[PET-OMAD-S (machine-learned potential)] PtNi3Si4 (space group R3): cell volume V (hexagonal axes) = 288.7 Å³, number of formula units Z = 3
[DFT-r2SCAN] B2Co5Fe2Si (space group P4/mbm): cell volume V (Z = 2) = 196.0 Å³
[PET-OMat-S (machine-learned potential)] Bi4S5Se (space group P2_1/m): cell volume V = 539.3 Å³, number of atoms in the cell = 20, volume per atom = 26.96 Å³
[DFT-r2SCAN] CuLaSi3 (space group I4mm): cell volume V = 177.8 Å³, number of formula units Z = 2
[PET-OMAD-S (machine-learned potential)] Au2HgSSe3Sn (space group Cm): cell volume V (Z = 2) = 408.5 Å³, volume per atom = 25.53 Å³
[PET-OMat-S (machine-learned potential)] CuPdSn (space group I4/mmm): cell volume V = 205.7 Å³, number of formula units Z = 4
[DFT-PBEsol] Pb6S3SeTe2 (space group P3m1): cell volume V = 425.8 Å³, number of formula units Z = 1
[DFT-PBEsol] Cu2MgSc (space group Fm-3m): cell volume V (16 atoms) = 250.9 Å³